Compound, Symmetry, Method, Result
MnIrAl2, I4/mmm, DFT (r2SCAN), "ωp 3.92 eV; Fermi-surface rms average of vF 5.06 ×10⁵ m/s; ρλ 18.0 ×10⁻¹⁶ Ω m²; ωp,min 3.59 eV; Drude plasma energy (maximum over directions) 4.07 eV; best-axis ρλ 17.6 ×10⁻¹⁶ Ω m²"
triclinic Mn₃Se₄, "P1̄, #2", DFT (r2SCAN), "ωp 0.87 eV; Fermi-surface rms average of vF 2.35 ×10⁵ m/s; ρλ 173 ×10⁻¹⁶ Ω m²; ωp,min 0.54 eV; Drude plasma energy (maximum over directions) 1.17 eV; best-axis ρλ 112 ×10⁻¹⁶ Ω m²"
Zr4ZnC2, Cmcm, DFT (r2SCAN), "ωp 2.92 eV; Fermi-surface rms average of vF 3.39 ×10⁵ m/s; ρλ 20.6 ×10⁻¹⁶ Ω m²; ωp,min 2.19 eV; Drude plasma energy (maximum over directions) 3.90 eV; best-axis ρλ 12.1 ×10⁻¹⁶ Ω m²"
rhombohedral Sc₄Cu₂GaAl, "R3̄m, #166", DFT (r2SCAN), "ωp 3.10 eV; Fermi-surface rms average of vF 3.41 ×10⁵ m/s; ρλ 18.6 ×10⁻¹⁶ Ω m²; ωp,min 3.06 eV; Drude plasma energy (maximum over directions) 3.12 eV; best-axis ρλ 18.4 ×10⁻¹⁶ Ω m²"
orthorhombic Sr₂PtAu, "Amm2, #38", DFT (r2SCAN), "ωp 4.11 eV; Fermi-surface rms average of vF 6.69 ×10⁵ m/s; ρλ 20.9 ×10⁻¹⁶ Ω m²; ωp,min 3.20 eV; Drude plasma energy (maximum over directions) 4.92 eV; best-axis ρλ 15.5 ×10⁻¹⁶ Ω m²"
monoclinic Y₄Ni₂Zn₃, "P2/m, #10", DFT (r2SCAN), "ωp 3.52 eV; Fermi-surface rms average of vF 3.95 ×10⁵ m/s; ρλ 16.9 ×10⁻¹⁶ Ω m²; ωp,min 2.77 eV; Drude plasma energy (maximum over directions) 4.23 eV; best-axis ρλ 12.9 ×10⁻¹⁶ Ω m²"
Pt3Sn4, R-3m, DFT (r2SCAN), "ωp 6.09 eV; Fermi-surface rms average of vF 9.93 ×10⁵ m/s; ρλ 13.5 ×10⁻¹⁶ Ω m²; ωp,min 4.60 eV; Drude plasma energy (maximum over directions) 6.72 eV; best-axis ρλ 11.2 ×10⁻¹⁶ Ω m²"
monoclinic Sc₆AgC₃, "P2₁/m, #11", DFT (r2SCAN), "ωp 1.60 eV; Fermi-surface rms average of vF 1.57 ×10⁵ m/s; ρλ 35.1 ×10⁻¹⁶ Ω m²; ωp,min 0.87 eV; Drude plasma energy (maximum over directions) 2.24 eV; best-axis ρλ 21.7 ×10⁻¹⁶ Ω m²"
tetragonal Sc₂MgIn₉, "P4/mmm, #123", DFT (r2SCAN), "ωp 5.74 eV; Fermi-surface rms average of vF 7.85 ×10⁵ m/s; ρλ 12.5 ×10⁻¹⁶ Ω m²; ωp,min 5.64 eV; Drude plasma energy (maximum over directions) 5.79 eV; best-axis ρλ 12.4 ×10⁻¹⁶ Ω m²"
tetragonal MgPd₃Zn₂, "P4/mmm, #123", DFT (r2SCAN), "ωp 6.78 eV; Fermi-surface rms average of vF 10.9 ×10⁵ m/s; ρλ 12.4 ×10⁻¹⁶ Ω m²; ωp,min 6.24 eV; Drude plasma energy (maximum over directions) 7.75 eV; best-axis ρλ 10.0 ×10⁻¹⁶ Ω m²"
tetragonal LiRhSn₄, "I4/mcm, #140", DFT (r2SCAN), "ωp 3.26 eV; Fermi-surface rms average of vF 6.57 ×10⁵ m/s; ρλ 33.9 ×10⁻¹⁶ Ω m²; ωp,min 2.26 eV; Drude plasma energy (maximum over directions) 4.64 eV; best-axis ρλ 19.0 ×10⁻¹⁶ Ω m²"
monoclinic Ni₃Cr(PO₄)₄, "Pm, #6", r2SCAN+U, "ωp 0.37 eV; Fermi-surface rms average of vF 0.92 ×10⁵ m/s; ρλ 376 ×10⁻¹⁶ Ω m²; ωp,min 0.21 eV; Drude plasma energy (maximum over directions) 0.50 eV; best-axis ρλ 224 ×10⁻¹⁶ Ω m²"
cubic CaFeAl₃, "Pm3̄m, #221", DFT (r2SCAN), ωp 2.01 eV; Fermi-surface rms average of vF 3.67 ×10⁵ m/s; ρλ 48.0 ×10⁻¹⁶ Ω m²; charge-current spin polarization Pj 84 %
Ti2Fe3Ir, P63/mmc, DFT (r2SCAN), "ωp 2.44 eV; Fermi-surface rms average of vF 1.84 ×10⁵ m/s; ρλ 17.9 ×10⁻¹⁶ Ω m²; ωp,min 2.14 eV; Drude plasma energy (maximum over directions) 2.95 eV; best-axis ρλ 12.8 ×10⁻¹⁶ Ω m²"
cubic OsAl, "Pm3̄m, #221", DFT (r2SCAN), ωp 8.60 eV; Fermi-surface rms average of vF 7.81 ×10⁵ m/s; ρλ 5.58 ×10⁻¹⁶ Ω m²
rhombohedral CuAu₄Zn₂Al, "R3̄m, #166", DFT (r2SCAN), "ωp 8.46 eV; Fermi-surface rms average of vF 13.3 ×10⁵ m/s; ρλ 9.45 ×10⁻¹⁶ Ω m²; ωp,min 7.88 eV; Drude plasma energy (maximum over directions) 8.74 eV; best-axis ρλ 8.82 ×10⁻¹⁶ Ω m²"
rhombohedral Li₆CuF₁₂, "R3̄, #148", DFT (r2SCAN), "ωp 0.47 eV; Fermi-surface rms average of vF 0.34 ×10⁵ m/s; ρλ 82.0 ×10⁻¹⁶ Ω m²; ωp,min 0.41 eV; Drude plasma energy (maximum over directions) 0.57 eV; best-axis ρλ 57.2 ×10⁻¹⁶ Ω m²"
monoclinic Ba₂PdPt, "P2₁/m, #11", DFT (r2SCAN), "ωp 1.58 eV; Fermi-surface rms average of vF 4.50 ×10⁵ m/s; ρλ 94.5 ×10⁻¹⁶ Ω m²; ωp,min 1.26 eV; Drude plasma energy (maximum over directions) 1.95 eV; best-axis ρλ 61.8 ×10⁻¹⁶ Ω m²"
monoclinic Y₃ZnGe₃, "C2/m, #12", DFT (r2SCAN), "ωp 2.31 eV; Fermi-surface rms average of vF 3.17 ×10⁵ m/s; ρλ 32.5 ×10⁻¹⁶ Ω m²; ωp,min 1.64 eV; Drude plasma energy (maximum over directions) 2.94 eV; best-axis ρλ 20.8 ×10⁻¹⁶ Ω m²"
SrPt2ZnAl, I-4m2, DFT (r2SCAN), "ωp 5.56 eV; Fermi-surface rms average of vF 7.79 ×10⁵ m/s; ρλ 13.4 ×10⁻¹⁶ Ω m²; ωp,min 5.38 eV; Drude plasma energy (maximum over directions) 5.64 eV; best-axis ρλ 12.5 ×10⁻¹⁶ Ω m²"
Y3ZnC3, Pmma, r2SCAN+rVV10, "ωp 2.65 eV; Fermi-surface rms average of vF 4.22 ×10⁵ m/s; ρλ 31.3 ×10⁻¹⁶ Ω m²; ωp,min 1.61 eV; Drude plasma energy (maximum over directions) 3.50 eV; best-axis ρλ 18.6 ×10⁻¹⁶ Ω m²"
monoclinic Ag₂Au₄Zn₅, "P2/m, #10", DFT (r2SCAN), "ωp 6.16 eV; Fermi-surface rms average of vF 10.0 ×10⁵ m/s; ρλ 14.0 ×10⁻¹⁶ Ω m²; ωp,min 5.29 eV; Drude plasma energy (maximum over directions) 6.61 eV; best-axis ρλ 11.5 ×10⁻¹⁶ Ω m²"
tetragonal LaScZn, "P4/nmm, #129", DFT (r2SCAN), "ωp 2.49 eV; Fermi-surface rms average of vF 2.82 ×10⁵ m/s; ρλ 24.7 ×10⁻¹⁶ Ω m²; ωp,min 2.45 eV; Drude plasma energy (maximum over directions) 2.58 eV; best-axis ρλ 23.6 ×10⁻¹⁶ Ω m²"
cubic Sr₃Pt₄Al₄, "I4̄3m, #217", DFT (r2SCAN), ωp 2.98 eV; Fermi-surface rms average of vF 3.88 ×10⁵ m/s; ρλ 24.3 ×10⁻¹⁶ Ω m²